Simulation summary

formula; space group; theory; position of the strongest Raman peak [cm^-1]; area percentage of the strongest Raman peak; Raman efficiency dS/dΩ of the most intense line [×10⁻⁹ per cm per sr]; combined scattering efficiency of all Raman-active modes [×10⁻⁹ per cm per sr]; average electronic dielectric constant
Cu6TaVS8; P-4m2, no. 115; DFT-r2SCAN; 396; 30; 1300; 4400; 6.29